Q: What does DFT-r2SCAN give for Y2In3 (space group Fdd2)?
A: The unscreened plasma energy of the conduction electrons is 2.90 eV, the minimum unscreened plasma energy over polarizations is 2.29 eV, the lowest plasmon frequency is 12.36 eV, the negative of the ratio of the real to the imaginary part of the permittivity at 633 nm is 0.11, the percentage of solar radiation absorbed by an opaque slab is 43 % and the daylight transmission at 10 nm thickness is 28 %.

Q: What does DFT-r2SCAN give for SrAg2 (space group P6/mmm)?
A: The ΔE_f is -0.27 eV/atom.

Q: What does DFT-r2SCAN give for HfPt5Sb (space group P4/mmm)?
A: The reflectivity (450 nm) is 67 %, the reflectivity (550 nm) is 61 %, the reflectivity (633 nm) is 53 % and the reflectivity (650 nm) is 53 %.

Task: estimate the rVV10 result for Nb2TiSnS8 (space group P-1).
Answer: DOS near E_F (about ±0.4 eV) 0.428 states/eV per atom

Q: What does PET-OMat-S (machine-learned potential) give for WCo (space group Pmma)?
A: The volume per atom is 13.2 Å³/atom.

Task: estimate the DFT-r2SCAN result for Ti3Ru (space group Immm).
Answer: ρλ along the worst axis 13.0 ×10⁻¹⁶ Ω m²

Task: estimate the DFT-r2SCAN result for La2ScAlS6 (space group P21/c).
Answer: gravimetric heat capacity at constant volume (298 K) 0.420 J/(g K)

Q: What does r2SCAN with spin–orbit coupling give for p-type carriers in Mg3CdO4 (space group Pmn21)?
A: The Seebeck coefficient (1e+18 cm⁻³ doping, 900 K) is 859 uV/K, the Seebeck coefficient (1e+19 cm⁻³ doping, 900 K) is 661 uV/K, the Seebeck coefficient (1e+20 cm⁻³ doping, 900 K) is 462 uV/K and the Seebeck coefficient (1e+21 cm⁻³ doping, 900 K) is 265 uV/K.

Q: What does DFT-r2SCAN give for Cs2(NO2)(NO3) (space group Ima2)?
A: The conduction-band effective mass along c is 6.3 m_0, the a-axis electron effective mass is 15 m_0 and the electron effective mass along [010] is 22 m_0.

Q: What does DFT-r2SCAN give for La6IrGe2 (space group P-62m)?
A: The magnetic moment per atom is 0.00 μ_B/atom.

Q: What does DFT-r2SCAN give for Sc4HfIr5 (space group P4/mmm)?
A: The reflectivity (450 nm) is 35 %, the reflectivity (550 nm) is 47 %, the reflectivity (633 nm) is 61 % and the reflectivity (650 nm) is 63 %.

Task: estimate the DFT-r2SCAN result for MgBeGe2P4 (space group I-4) (-1.2% biaxial strain in the (001) plane).
Answer: static dielectric constant κ 11.0